First-principles data

r2SCAN meta-GGA predicts that Cs2CoSe2O6 (C2/m) has a magnetic moment of 0.00 μB/formula unit.
r²SCAN+rVV10 gives EuSO4 (Cmcm) (remark: the magnetic order is undecided) a magnetic moment of 7.00 μB/formula unit.
r2SCAN meta-GGA predicts that intermetallic SrMg2Pd3 (P6/mmm) has a magnetic moment of 0.00 μB/formula unit.
r2SCAN meta-GGA predicts that intermetallic Co3Pd3Ni (R3m) (remark: another spin order may be lower) has a magnetic moment of 7.74 μB/formula unit.
r²SCAN+U gives Rb3V2Cl2F5 (I4/mmm) a magnetic moment of 0.00 μB/formula unit.
HSE06 hybrid DFT predicts that SrNiO2 (strontium nickel oxide) (Cmcm) (remark: other calculations of this phase find no net moment) has a magnetic moment of 2.0 μB/formula unit.
AM05 predicts that La5Si3 (I4/mcm) has a magnetic moment of 0.00 μB/formula unit.
DFT-LDA gives V5TaSiC3 (P3m1) a magnetic moment of 0.37 μB/formula unit.